formula, method, interface separation energy [J m⁻²], minimum interfacial distance [angstrom], contact potential difference Φ(film) − Φ(substrate) [eV]
Im-3m Nb(100) on Fm-3m YPo(100), r²SCAN+rVV10, 2.07, 3.08, 0.736